Calculated properties

r²SCAN+U+rVV10 gives CoMn2O6 (C2/m) a hole mass (at 5° from the normal to the ab plane) of 2.5 m_e, a hole mass (at 5° from a) of 2.9 m_e and a hole mass (along b) of 3.4 m_e. r²SCAN+rVV10 predicts that cubic LiBr(100) with a cubic KMgF3(100) overlayer has a work of separation of 0.470 J/m², a shortest distance across of 2.83 Å and an interface dipole of -0.0548 eV.